Formula, Space group, Functional, Result
Ta3B, Cmcm, r2SCAN, unit-cell volume 239.5 Å³; number of formula units Z 4; volume per atom 14.97 Å³
zincblende InSb, F-43m, PBEsol, unit-cell volume (Z = 4) 277.6 Å³
SrRuO3, Imma, PBEsol, unit-cell volume 238.5 Å³; number of atoms in the cell 20
BaRh2, P63/mmc, r2SCAN, unit-cell volume (12 atoms) 243.1 Å³
Ta2SiC, P63/mmc, OFR2, unit-cell volume 109.3 Å³; number of formula units Z 2
SrLa2CSn, P4/mmm, PET-OMAD-S (machine-learned potential), unit-cell volume (Z = 1) 139.6 Å³; volume per atom 27.92 Å³
Ga6PAs5, P3m1, GFN1-xTB (tight binding), unit-cell volume 285.0 Å³; number of atoms in the cell 12; volume per atom 23.75 Å³
Cs2Ag2TiS4, P42/mcm, r2SCAN+rVV10, unit-cell volume (18 atoms) 490.3 Å³
AgCuCo2O4, P-6m2, PBEsol, unit-cell volume (Z = 1) 81.47 Å³; volume per atom 10.18 Å³
Pd6NiBi, P4/mmm, PBEsol, unit-cell volume (Z = 1) 121.7 Å³; volume per atom 15.21 Å³
VIr4Ge3, I4/mmm, PET-OMat-S (machine-learned potential), unit-cell volume (16 atoms) 234.4 Å³
Mg3Nb6O11, P-3m1, PET-OMat-S (machine-learned potential), unit-cell volume 244.9 Å³; number of formula units Z 1
GaAlO3, R-3, r2SCAN, "unit-cell volume (hexagonal axes, 30 atoms) 271.8 Å³; volume per atom 9.060 Å³"
Tl3TaS4, I-43m, HSE06, unit-cell volume (16 atoms) 475.2 Å³
TiMo2TaS8, P3m1, PBE+D3(BJ), unit-cell volume 214.8 Å³; number of atoms in the cell 12; volume per atom 17.90 Å³
Sn7C, Amm2, PW91, unit-cell volume 494.7 Å³; number of formula units Z 2; volume per atom 30.92 Å³
Mg2RuH2, I4/mmm, r2SCAN, unit-cell volume 111.9 Å³; number of atoms in the cell 10; volume per atom 11.19 Å³
CoNi5Ti, I4mm, EAM (force field), unit-cell volume (14 atoms) 165.0 Å³
Ta8In2SnPbC4, Imm2, SevenNet-l3i5 (machine-learned potential), unit-cell volume 512.9 Å³; number of atoms in the cell 32
MgNbFe2, Fm-3m, AM05, unit-cell volume (Z = 4) 212.5 Å³; volume per atom 13.28 Å³
Ga2Al2Ge4TeSe3, R3m, r2SCAN, unit-cell volume (hexagonal axes) 931.3 Å³; number of atoms in the cell 36
SnSe2, R-3m, r2SCAN+rVV10, unit-cell volume (hexagonal axes) 241.1 Å³; number of atoms in the cell 9
TaRuNiSi3, Cm, MACE-MPA-0 (machine-learned potential), unit-cell volume (12 atoms) 185.7 Å³; volume per atom 15.47 Å³
BaSr2Zr3O9, P4/mmm, PBEsol, unit-cell volume 214.4 Å³; number of formula units Z 1